With GGA-PBEsol, we obtain for VRh (Cmmm) a density of states N(E) averaged over approximately EF ± 0.2 eV of 0.820 states/eV per atom and an average vF of 2.735 10⁵ m/s.

With r²SCAN with HSE06 band edges, we obtain for a Ni substitutional on Sn in Zn₂SnSiN₄ (Pmn2₁) (atomic chemical potentials pinned by the products of host decomposition) (remark: further charges may be stable) a charge-state +2 formation energy (EF at the VB maximum) of 3.48 eV, a charge-state +1 formation energy (EF at the VB maximum) of 3.40 eV, a charge-state 0 formation energy (EF at the VB maximum) of 3.88 eV, a charge-state -1 formation energy (EF at the VB maximum) of 5.02 eV and a charge-state -2 formation energy (EF at the VB maximum) of 7.37 eV.

Calculations on Hf₃ZrC₂S₂ (P3m1) with r²SCAN yield a DOS at EF with SOC of 0.15 per eV per atom and a cohesive energy including spin-orbit coupling of 7.10 eV/atom.

Calculations on CaNiNpO₆ (C2/c) with r²SCAN+U yield an O 2p electron count per atom (filled states) of 4.7 and a band center ε_2p − E_VBM of occupied O states of -2.55 eV.

With r²SCAN+rVV10, we obtain for LiSrSb (Pnma) (calculated at 300 K) a 50% quantile of the κL-weighted phonon frequency distribution for a 100 nm grain size of 64 cm^-1 and a 90% quantile of the κL-weighted phonon frequency distribution for a 100 nm grain size of 102 cm^-1.

With r²SCAN, we obtain for Sr₂InTaO₆ (C2/m) an In 5s electron count per atom (filled states) of 0.5, a band center ε_5s − E_VBM of occupied In states of -5.19 eV, an In 5p electron count per atom (filled states) of 0.7, a band center ε_5p − E_VBM of occupied In states of -3.19 eV, a Ta 5d electron count per atom (filled states) of 2.4 and a band center ε_5d − E_VBM of occupied Ta states of -3.22 eV.

With r²SCAN, we obtain for ZrMn₂CP (Cmcm) a Mn–C nearest-neighbor distance of 1.85 Å, a Mn–P nearest-neighbor distance of 2.30 Å and a Zr–C nearest-neighbor distance of 2.44 Å.

Calculations on ScNb₂Al₄ (I4/mmm) with r²SCAN yield a Vzz(Sc) of 1.60 ×10²¹ V/m², an EFG asymmetry parameter η at the Sc site of 0.00, a Sc quadrupolar coupling constant CQ (absolute value) of 8.50 MHz, a maximum scandium nuclear quadrupole resonance (NQR) frequency of 1.82 MHz, a Vzz(Nb) of -8.46 ×10²¹ V/m² and an EFG asymmetry parameter η at the Nb site of 0.00.

With r²SCAN, we obtain for PdGaSb (F-43m) an interband ε2 at 3 eV of 12 and an interband ε2 at 5 eV of 7.2.

With r²SCAN, we obtain for TiFeGa2 (P4/mmm) an interband ε2 at 3 eV of 13 and an interband ε2 at 5 eV of 16.

Calculations on a F substitutional on O in Sr₄Cu₂O₇ (P2₁/c) (Wyckoff position 4e at (0.31, 0.73, 0.19)) with r²SCAN with HSE06 band edges (remark: further charges may be stable) yield a transition level ε(+/0) measured from the VBM of 1.27 eV and a transition level ε(+/0) measured down from the CBM of 0.90 eV.

Calculations on AgIn5Se4S4 (P-42m) with r²SCAN+rVV10 yield a root-mean-square displacement of Ag along one axis at 0 K of 0.056 Å, a root-mean-square displacement of In along one axis at 0 K of 0.043 Å, a root-mean-square displacement of Se along one axis at 0 K of 0.047 Å and a root-mean-square displacement of S along one axis at 0 K of 0.054 Å.

With r²SCAN+rVV10, we obtain for MgBr₂ (P-3m1) (calculated at 300 K) a 50% thermal conductivity accumulation frequency of 58 cm^-1 and a 90% thermal conductivity accumulation frequency of 115 cm^-1.

With r²SCAN, we obtain for Ba₂AgZn₃Ge₄ (P-4m2) a resistivity–mean free path product along the worst axis of 37.1 ×10⁻¹⁶ Ω m².

Calculations on CsSr₂OsO₅ (Immm) with r²SCAN yield an Os–O nearest-neighbor distance of 1.97 Å, a Sr–O nearest-neighbor distance of 2.50 Å and a Cs–O nearest-neighbor distance of 3.10 Å.

Calculations on Rb₂MnVF₆ (Fm-3m) with r²SCAN+U yield a m*_DOS (electrons) of 0.31 m_0, an effective density of states for electrons at T = 300 K of 4.4e+18 cm⁻³, a splitting between the lowest CB and the next like-spin CB of 2.10 eV, an opposite-spin CB edge relative to the overall CB minimum of 0.18 eV, an effective mass of a hole (m*h) of 20 m_0 and an effective hole mass for density of states calculations of 28 m_0.